{"compound": "LiH4WNS4", "space_group": "I-4", "method": "r2SCAN+D3(BJ)", "cell volume [Å³]": 368.7, "number of atoms in the cell": 22, "volume per atom [Å³]": 16.76}
{"compound": "Sr3AlO", "space_group": "Pm-3m", "method": "HSE06 hybrid DFT", "cell volume (5 atoms) [Å³]": 138.2, "volume per atom [Å³]": 27.63}
{"compound": "Li2CdGeS3Te", "space_group": "Cm", "method": "DFT (PBEsol)", "cell volume (16 atoms) [Å³]": 366.5}
{"compound": "Ga2Ti5N3", "space_group": "R-3m", "method": "r2SCAN meta-GGA", "cell volume (hexagonal axes) [Å³]": 366.3, "number of atoms in the cell": 30}
{"compound": "TiTa3C2P2", "space_group": "P3m1", "method": "DFT (PBEsol)", "cell volume [Å³]": 103.7, "number of atoms in the cell": 8}
{"compound": "LuYO2(O2)", "space_group": "P3m1", "method": "r2SCAN+rVV10", "cell volume (Z = 1) [Å³]": 79.08}
{"compound": "MgHg2S3", "space_group": "Cmc2_1", "method": "DFT (PBEsol)", "cell volume [Å³]": 584.2, "number of formula units Z": 4}
{"compound": "CoNiAs", "space_group": "Pnma", "method": "MACE-MPA-0 (machine-learned potential)", "cell volume [Å³]": 148.1, "number of formula units Z": 4, "volume per atom [Å³]": 12.34}
{"compound": "NaAgC2", "space_group": "P-6m2", "method": "HSE06 hybrid DFT", "cell volume [Å³]": 90.27, "number of formula units Z": 1}
{"compound": "ZrPd6In", "space_group": "P4/mmm", "method": "r2SCAN meta-GGA", "cell volume (8 atoms) [Å³]": 127.9}
{"compound": "Sc4Mn2Fe2Si3Ge", "space_group": "Pm", "method": "DFT (PBEsol)", "cell volume [Å³]": 177.8, "number of formula units Z": 1}
{"compound": "PbSe (lead monoselenide)", "space_group": "R3m", "method": "DFT (PBE)", "cell volume (hexagonal axes, 18 atoms) [Å³]": 661.0}
{"compound": "Co3Si", "space_group": "Pm-3m", "method": "DFT (PBEsol)", "cell volume (4 atoms) [Å³]": 40.59, "volume per atom [Å³]": 10.15}
{"compound": "Li3Sb (trilithium antimonide)", "space_group": "Fm-3m", "method": "DFT (PBE)", "cell volume (Z = 4) [Å³]": 282.8}
{"compound": "Ga2AlBSb4", "space_group": "P-42m", "method": "HSE06 hybrid DFT", "cell volume (Z = 1) [Å³]": 207.7}
{"compound": "CoPt2Cu2", "space_group": "P-3m1", "method": "MACE-MPA-0 (machine-learned potential)", "cell volume [Å³]": 68.31, "number of formula units Z": 1}
{"compound": "Hf2TiN2", "space_group": "R-3m", "method": "r2SCAN meta-GGA", "cell volume (hexagonal axes, 15 atoms) [Å³]": 194.7, "volume per atom [Å³]": 12.98}
{"compound": "HfZnMn", "space_group": "I4mm", "method": "r2SCAN meta-GGA", "remark": "doubtful: it relaxed to a cell whose proportions differ from the given one's by over 8%", "cell volume [Å³]": 100.4, "number of atoms in the cell": 6, "volume per atom [Å³]": 16.73}
{"compound": "CsCl-type thorium monoantimonide", "method": "DFT (PBEsol)", "cell volume [Å³]": 55.36, "number of formula units Z": 1}
{"compound": "TiNb2C3", "space_group": "C2/m", "method": "r2SCAN meta-GGA", "cell volume [Å³]": 261.6, "number of atoms in the cell": 24}
{"compound": "LiScBeP2", "space_group": "P3m1", "method": "r2SCAN meta-GGA", "cell volume (5 atoms) [Å³]": 76.65}
{"compound": "ZnO (zinc monoxide)", "method": "r2SCAN+D3(BJ)-ATM", "cell volume (4 atoms) [Å³]": 46.92}
{"compound": "Th3Pb", "space_group": "Pm-3m", "method": "r2SCAN meta-GGA", "cell volume (Z = 1) [Å³]": 123.4}
{"compound": "Yb2NbAsO8", "space_group": "I-4m2", "method": "HSE06 hybrid DFT", "cell volume (24 atoms) [Å³]": 317.0, "volume per atom [Å³]": 13.21}